First-principles data

## Co2 I1 Tb2 (space group P63/mmc, hexagonal)
DFT-r2SCAN results
vibrational free energy (50 K): 22 meV/atom
vibrational free energy (100 K): 15 meV/atom
vibrational free energy (200 K): -11 meV/atom
vibrational free energy (298 K): -49 meV/atom
vibrational free energy (600 K): -209 meV/atom
vibrational free energy (1000 K): -481 meV/atom